- AcHO2 (P21/m): DFT-r2SCAN volume of the unit cell (8 atoms) 119.7 Å³, volume per atom 14.96 Å³
- BiFeO3 (Pna21): DFT-r2SCAN unit cell volume 269.6 Å³, number of atoms in the cell 20
- CdN6 (#5): DFT-PBEsol unit cell volume (28 atoms) 410.9 Å³
- CrRu4 (#87): SevenNet-l3i5 (machine-learned potential) unit cell volume (10 atoms) 137.5 Å³, volume per atom 13.75 Å³
- BaTaO3 (#221): DFT-PBE unit cell volume (5 atoms) 70.28 Å³
- Ca3Al2Si3O12 (Ia-3d): DFT-r2SCAN volume of the conventional unit cell (Z = 8) 1662 Å³
- Cu4InSn2Sb (#25): N12 volume of the conventional unit cell 142.6 Å³, number of atoms in the cell 8, volume per atom 17.82 Å³
- Ag (Im-3m): DFT-PBE unit cell volume (2 atoms) 35.96 Å³
- Al5PAs4 (#119): PET-OMAD-S+D3(BJ) (machine-learned potential) cell volume (20 atoms) 435.2 Å³, volume per atom 21.76 Å³
- K2NiF4-type Ca2GeO4 (I4/mmm): DFT-HSE06 conventional cell volume (14 atoms) 163.4 Å³, volume per atom 11.67 Å³
- body-centered cubic niobium: DFT (LDA) volume of the unit cell (2 atoms) 34.45 Å³, volume per atom 17.23 Å³
- SrPd2ZnAl (I-4m2): r2SCAN+D3(BJ)-ATM unit-cell volume 197.2 Å³, number of formula units Z 2, volume per atom 19.72 Å³
- Pb2F3 (P4/nmm): r2SCAN+rVV10 unit cell volume (Z = 2) 182.7 Å³
- NbW3S4Te4 (#6): PBE+D3(BJ) cell volume V 253.3 Å³, number of formula units Z 1
- Ga3AlSb4 (#38): DFT-r2SCAN unit cell volume 463.9 Å³, number of formula units Z 2, volume per atom 28.99 Å³
- RbSiHS (#11): DFT-r2SCAN cell volume 188.6 Å³, number of atoms in the cell 8, volume per atom 23.57 Å³